{"formula": "1T-HfS2", "xc": "r2SCAN+rVV10", "cell volume (Z = 1) [Å³]": 67.11}
{"formula": "SnZn2O3", "sg": "I4/mmm", "xc": "PBEsol", "volume of the conventional unit cell (12 atoms) [Å³]": 146.2}